Calculated properties

r²SCAN predicts that InNi2Er2 in Cmmm has a lightness (L*) of 78, a CIE a* of 3, a CIELAB b* (+ yellow, − blue) of 4 and a CIE 1976 a,b chroma of 5.

r2SCAN+rVV10 predicts that Bi4ZnMgCa2 in I-4m2 has a lightness (L*) of 71, a CIE a* of 0.00, a CIELAB b* (+ yellow, − blue) of -14 and a CIE 1976 a,b chroma of 14.